Calculated properties

Pd3Se (Cmcm) by PET-MAD-S 1.6 (machine-learned potential) -> unit cell volume 264.2 Å³, number of formula units Z 4
Si2GeSn (P3m1) by GFN1-xTB (tight binding) -> unit cell volume 99.63 Å³, number of atoms in the cell 4
HfZrIn6 (P4/nmm) by r²SCAN -> unit cell volume 354.7 Å³, number of formula units Z 2
K12Ti11RuS30 (P1) by r2SCANh -> unit cell volume 1302 Å³, number of formula units Z 1